| crystal | space group | method | result |
|---|---|---|---|
| LaTiSiO5 | C2/c | r2SCAN+U | maximum spin moment within an atomic sphere 0.66 μ_B; energy difference E_non-AM − EAM between the most stable non-altermagnetic and altermagnetic orders -0.6 meV per magnetic atom |
| VCrAlC (vanadium chromium aluminum carbide) | #164 | r²SCAN | maximum spin moment within an atomic sphere 1.33 μ_B |
| CMn3NZn | #164 | r²SCAN | maximum spin moment within an atomic sphere 3.14 μ_B |
| intermetallic VFeIrGa | #216 | r²SCAN | maximum spin moment within an atomic sphere 2.42 μ_B |
| Hf3FeAl3Ge2 (hafnium iron aluminum germanide) | #189 | r²SCAN | maximum spin moment within an atomic sphere 0.89 μ_B |
| CaVO2 | R-3m | r2SCAN+U | maximum spin moment within an atomic sphere 2.20 μ_B |
| AgCrF4 (silver chromium fluoride) | #53 | r2SCAN+U | maximum spin moment within an atomic sphere 2.37 μ_B; average spin splitting within 1 eV below the valence band maximum 0.038 eV; average spin splitting in the lowest 1 eV of unoccupied states 0.055 eV; energy difference E_non-AM − EAM between the most stable non-altermagnetic and altermagnetic orders 0.0 meV per magnetic atom |
| Sr2Cu(SeO3)3 | P-1 | r²SCAN | maximum spin moment within an atomic sphere 0.68 μ_B |
| K3YPu2S6 (potassium yttrium plutonium sulfide) | #12 | r2SCAN+rVV10 | maximum spin moment within an atomic sphere 4.73 μ_B |
| α-MnSe | #225 | r²SCAN | maximum spin moment within an atomic sphere 4.37 μ_B |
| Sr3LaMn4O12 (strontium lanthanum manganese oxide) | #25 | r2SCAN+U | maximum spin moment within an atomic sphere 2.81 μ_B; average spin splitting within 1 eV below the valence band maximum 0.005 eV; average spin splitting in the lowest 1 eV of unoccupied states 0.001 eV; energy difference E_non-AM − EAM between the most stable non-altermagnetic and altermagnetic orders 0.1 meV per magnetic atom |
| Mn2Ga2Ge | C2/m | r²SCAN | maximum spin moment within an atomic sphere 3.06 μ_B |